1. a-Ga<sub>0.51</sub>Si<sub>0.29</sub>W<sub>0.2</sub>O<sub>x</sub>: r²SCAN+rVV10 (remark: a learned potential made the glass) mass density ρ<sub>m</sub> 4.28 g/cm^3
2. MgAg<sub>2</sub>Au<sub>8</sub> (C2/m, monoclinic): r²SCAN absorptive part ε<sub>2</sub> of the interband dielectric function averaged from 800 to 2500 nm 41
3. La<sub>3</sub>FeBi (R3m, rhombohedral): MACE-MPA-0 (machine-learned potential) ΔE<sub>f</sub> -0.44 eV atom⁻¹
4. VRu (P4/mmm): rMS-RPBEl electronic DOS in a window of about ±0.2 eV centered on the Fermi energy 1.570 states/eV per atom, average Fermi velocity 3.121 10⁵ m/s
5. YNiO3 (Pnma), (010) surface: r²SCAN surface energy 1.52 J m-2
6. Ag<sub>6</sub>Mo<sub>10</sub>O<sub>33</sub> (P-1, triclinic), molybdenum vacancy, Wyck. 2i, x/a = 0.18, y/b = -0.0, z/c = 0.68: r²SCAN with HSE06 band edges (remark: further charges may be stable) zero-phonon line for hole capture in charge state -3 2.13 eV, ΔE<sub>b</sub> (classical, nonradiative hole capture, q = -3) 0.20 eV
7. Sc<sub>2</sub>FeRhGa<sub>4</sub> (Amm2, orthorhombic): r²SCAN magnetic moment per atom 0.00 μB per atom
8. SrCaY2O8 (Cm): r²SCAN cell volume per atom 14.1 Å3/atom
9. BaMnS<sub>2</sub> (Cmcm, orthorhombic), (130) facet, outermost layer Mn, subsurface BaS, from the bulk band edges: r²SCAN+rVV10 surface ionization energy 4.23 eV
10. Rb<sub>2</sub>KAsF<sub>6</sub> (Fm-3m, cubic): r²SCAN modulus of rigidity 13 GPa, E 36 GPa
11. LaAu<sub>4</sub>Zn<sub>2</sub> (I4/mmm, tetragonal): r²SCAN La-5d N(E<sub>F</sub>) per eV per La atom 0.89, La-4f N(E<sub>F</sub>) per eV per La atom 0.12, Au-5d N(E<sub>F</sub>) per eV per Au atom 0.062, Zn-3d N(E<sub>F</sub>) per eV per Zn atom 0.006
12. a-Sb–Te–Se (33 at.% Sb, 35 at.% Te and 32 at.% Se): r²SCAN+rVV10 (remark: a learned potential made the glass) mass density ρ<sub>m</sub> 5.58 g/cm^3